Compound, Space group, Theory, Result
orthorhombic Cu3PAs, "Pmm2, #25", PBE, unit cell volume 84.55 Å³; number of atoms in the cell 5; volume per atom 16.91 Å³
NaSiSe2, P2/c, r2SCAN, unit cell volume 410.6 Å³; number of atoms in the cell 16; volume per atom 25.66 Å³
hollandite KV4O8, -, r2SCAN, unit cell volume 287.6 Å³; number of formula units Z 2
orthorhombic Na4Li7Cu3SiTe9, "C2221, #20", HSEsol, unit cell volume 2267 Å³; number of formula units Z 4; volume per atom 23.61 Å³
Al2PSb, Pmc21, HSE06, unit cell volume 196.4 Å³; number of formula units Z 2; volume per atom 24.55 Å³
Ta3W4GeSi13, C2, r²SCAN+rVV10, unit cell volume 581.7 Å³; number of formula units Z 2; volume per atom 13.85 Å³
orthorhombic Sr3In2Al, "Pnma, #62", r2SCAN, unit cell volume (Z = 4) 855.4 Å³; volume per atom 35.64 Å³
orthorhombic BiMnCr2O8, "Cmmm, #65", r²SCAN+U, unit cell volume 252.7 Å³; number of atoms in the cell 24